First-principles data

G₀W₀@HSE06 with spin-orbit coupling gives BiAg2Sr2As [Pmmn, No. 59] (start: HSE06) a G₀W₀ margin of the topological class of 0.20 eV, a signed inversion gap at the G0W0 level (negative when bands are inverted) of -0.20 eV and a lasting inversion energy E_inv at the G_0W_0 level of -0.20 eV.